Computed values

Ba5Ta4S15 (C2/c) by r2SCAN => magnetic moment 0.00 μB per formula unit
MnRh3Sc2 (Cmmm) by HSE06 => magnetic moment 4.61 μB per formula unit
S3Se3V2Zn2 (Pm) by PBEsol+SOC (remark: another spin order may be lower) => magnetic moment 2.09 μB per formula unit
Al3InP4 (P-43m) by r2SCAN => magnetic moment 0.00 μB per formula unit
O4PtV (I41md) by r2SCAN+U+rVV10 => magnetic moment 0.00 μB per formula unit
Bi2O3 (Pa-3) by r2SCAN => magnetic moment 0.00 μB per formula unit
BiCuK3MgO6 (C2) by r2SCAN+rVV10 (remark: another spin order may be lower) => magnetic moment 1.00 μB per formula unit
BeLi2O12P4 (I-4) by HSE06 => magnetic moment 0.00 μB per formula unit